First-principles data

NiIrZn (space group C2/m) | r²SCAN | convex hull distance ΔE_hull: 22 meV per atom | cohesive energy (E_coh): 4.57 eV atom⁻¹ | density of states at the Fermi level: 0.59 per eV per atom | γ_band: 4.17 mJ/(mol K²) | density: 13.83 g cm⁻³ | DFT+SOC formation energy: -0.162 eV atom⁻¹